When CaIrIn2 (space group Pnma) is calculated with r2SCAN meta-GGA, the calculated band gap is 0.00 eV.